Crystal & Space group & Method & Average volume per atom [Å³ per atom] \\
\hline
tetragonal Be$_{3}$ZnSe$_{4}$ & P-4m2, tetragonal & hybrid DFT (HSE06) & 18.5 \\